First-principles data

Formula & Space group & System & Functional & Remark & Result & experiment \\
\hline
BiCaBaBr & R$\bar{3}$m & -1.5% uniaxial strain along [1-100] & r²SCAN & - & theoretical band-gap energy 2.15 eV & - \\
ZrMg$_4$Sc & Pmmm & - & r²SCAN & - & interband contribution to ε$_2$ at 3 eV 5.3; interband contribution to ε$_2$ at 5 eV 9.3 & - \\
WB$_2$ & Pnma & - & r²SCAN & - & calculated density 12.20 g/cc; E$_{hull}$ (compound itself excluded from the hull) 188 meV per atom; atomization energy per atom 6.96 eV atom⁻¹; density of states at the Fermi level 0.14 per eV per atom & WB2 (hexagonal): density 12.75 g/cm³ \\
Nb$_3$Bi$_7$O$_{18}$ & P1 & Bi self-interstitial, in the growth that favours it most & r2SCAN with HSE06 band edges & further charges may be stable & E$_{form}$ (E$_F$ at midgap) 0.91 eV & - \\
InPt$_2$Zr$_2$ & P4$_2$/mnm & - & r²SCAN & - & mean net atomic charge of Zr from Bader analysis 1.75 e; mean net atomic charge of Pt from Bader analysis -1.73 e; mean net atomic charge of In from Bader analysis -0.05 e & - \\
lacunar spinel GeV$_4$S$_8$(210) slab & - & terminated by S (out of VS) over S (out of 3 S), V, 2 S (out of 3 S), V (out of VS) and Ge & r²SCAN & - & μ$_{loc}$ (topmost V atoms) 0.72 μ_B & - \\
ZrInCuTeSe$_2$ & Cmcm & - & r2SCAN+rVV10 & - & interband contribution to ε$_2$ at 0.5 eV 3.6; interband contribution to ε$_2$ at 0.75 eV 3.9; interband contribution to ε$_2$ at 1 eV 5.0; interband contribution to ε$_2$ at 1.25 eV 4.7; interband contribution to ε$_2$ at 1.5 eV 6.7; interband contribution to ε$_2$ at 2 eV 17 & - \\
Mn$_2$SrP$_2$ & P$\bar{3}$m1 & - & PBEsol+DMFT & - & largest paramagnetic-state d-shell local moment at long times 1.970 μ_B; maximum short-time (τ = 0) d-shell moment 2.652 μ_B & - \\
amorphous Ge–Si–Se (9 at.% Ge, 32 at.% Si and 59 at.% Se) & - & - & r2SCAN+rVV10 & a learned potential made the glass & mass density (ρ) 3.496 g/cc; elastic modulus (E) 18.505 GPa; mean coordination number 2.800; bond length averaged over all bonds 2.340 Å; formation energy relative to the pure elements -0.301 eV atom⁻¹ & - \\
CH$_4$N$_2$Se & P$\bar{4}$2$_1$m & - & r2SCAN+D3(BJ) & doubtful: the result may have an error that comes from the set-up or the analysis & effective mass of electrons 1.83 m0 & - \\
RaEuTa2O7 & Immm & - & r²SCAN & - & shortest Ta–O bond length 1.86 Å; shortest Eu–O bond length 2.54 Å; shortest Ra–O bond length 2.76 Å & - \\
HfZnN$_2$ & I$\bar{4}$2d & - & HSE06 & - & theoretical band-gap energy 3.24 eV & - \\
C$_3$H$_{10}$CaCl$_2$N$_2$O$_4$ & P$\bar{1}$ & p-type carriers & r2SCAN + SOC & The holes are so heavy that they may hop rather than move in bands, which the calculation assumes & thermoelectric power at 300 K and a carrier density of 1e+18 cm⁻³ 729 μV K⁻¹; thermoelectric power at 300 K and a carrier density of 1e+19 cm⁻³ 530 μV K⁻¹; thermoelectric power at 300 K and a carrier density of 1e+20 cm⁻³ 332 μV K⁻¹; thermoelectric power at 300 K and a carrier density of 1e+21 cm⁻³ 134 μV K⁻¹ & - \\
Rb2RhF6 & P-3m1 & - & r²SCAN & - & highest phonon frequency ω$_{max}$ 626 cm^-1; maximum ω$_{LO}$(Γ) 625 cm^-1; mean vibrational frequency 232 cm^-1; Debye temperature from the mean phonon frequency 444 K; width of the widest forbidden frequency range between phonon bands 123 cm^-1; E$_{ZPE}$ 43.1 meV per atom & - \\
In2SiS3 & P-1 & - & r2SCAN + SOC & - & electrical conductivity per relaxation time σ/τ of the undoped material in its most conductive direction at 900 K 0.0014 ×10¹⁸ per Ω m s; electrical conductivity divided by relaxation time (undoped, second-best conducting axis, 900 K) 0.0012 ×10¹⁸ per Ω m s; smallest principal value of intrinsic σ/τ at 900 K 0.00049 ×10¹⁸ per Ω m s & - \\
TaSmCa$_2$O$_6$ & Pc & - & r²SCAN & - & effective mass of electrons 3.10 m0 & - \\
Rh$_2$NiFe$_3$ & Cmmm & - & r²SCAN & - & per-atom electron population of the occupied Fe(3d) states 6.5; centroid of the occupied Fe 3d PDOS (E$_F$ = 0) -3.76 eV; per-atom electron population of the occupied Ni(3d) states 8.8; centroid of the occupied Ni 3d PDOS (E$_F$ = 0) -2.62 eV; per-atom electron population of the occupied Rh(4d) states 8.4; centroid of the occupied Rh 4d PDOS (E$_F$ = 0) -3.20 eV & - \\
SnHfO$_4$ & C2/c & - & PBEsol & - & average electronic part of the relative permittivity 5.034; directionally averaged long-wavelength refractive index 2.244 & - \\
Nb(110)/ZrGeO$_4$(001) stack & - & - & r2SCAN+rVV10 with HSE06 band edges & this method failed a lab check: a barrier's change between two metals on one substrate & electron barrier height 1.27 eV; hole barrier height 4.56 eV & - \\
Pd$_3$Se$_4$ & R$\bar{3}$m & substitutional S on the Se site (site 1 of 2), 1 in 16 & TM & - & DOS within ~0.4 eV of E$_F$ 0.392 states/eV per atom & - \\
PBr$_7$(110) slab & Pnma & terminated by a half-occupied layer of Br over a half-occupied layer of Br, Br, Br, a half-occupied layer of Br, a half-occupied layer of Br and P & r2SCAN+rVV10 & - & surface energy per unit area 0.17 J m-2 & - \\
Bi in place of Si at the interface of TiSi(101) on Si(001) & - & 1.69×10¹⁴ per cm² & r²SCAN & a nearly equal site gives another shift; an idealized interface; this method failed its lab check & energy change on moving the impurity from the main interface site to the Si site in the bulk of TiSi 2.11 eV & - \\
AlB2-type MnB$_2$ & - & - & PBEsol & not the ground state & elastic constant C$_{12}$ 178.1 GPa; elastic constant C$_{13}$ 139.9 GPa; elastic constant C$_{33}$ 423.1 GPa; elastic constant C$_{44}$ 151.8 GPa; highest spin magnetic moment among all atomic sites 1.720 μ_B; Hill-averaged Poisson ratio 0.231 & ordered moment 2.6 μB (for Mn, 77 K) \\
Mo$_6$TaNb$_2$ & C2/m & -4.5% uniaxial strain along [100] & PBEsol & - & volume 15.8 A^3/atom & - \\